First-principles data

According to revPBE, Mo has a volume of the unit cell (2 atoms) of 32.02 Å³. According to DFT (r2SCAN), TaAg (P4/nmm, No. 129) has a unit cell volume of 70.87 Å³ and a number of atoms in the cell of 4.